## NiGe2P3 in Imm2
DFT-r2SCAN results
band centre from the Fermi level (filled shells, P 3p): -4.25 eV

## SrCaSn2As2 in P4mm
r2SCAN+rVV10 results
band centre from the Fermi level (filled shells, As 4p): -2.02 eV

## Hf4SiC2Sb in P-6m2
DFT-r2SCAN results
band centre from the Fermi level (filled shells, Sb 5s): -10.28 eV
electrons per atom (filled shells, Sb 5p): 3.5
band centre from the Fermi level (filled shells, Sb 5p): -3.95 eV

## La6Ge2SbTe3 in C2/m
r2SCAN+rVV10 results
band centre from the Fermi level (filled shells, Te 5s): -11.72 eV
electrons per atom (filled shells, Te 5p): 4.5
band centre from the Fermi level (filled shells, Te 5p): -3.46 eV